compound	space group	method	unit cell volume (16 atoms) [Å³]
monoclinic LiCd₂InSb₄	Pc	r2SCAN	465.8